{"formula": "tetragonal LaScAl₂O₆", "sg": "I4̄2m", "xc": "PBEsol", "unit-cell volume [Å³]": 202.0, "number of atoms in the cell": 20}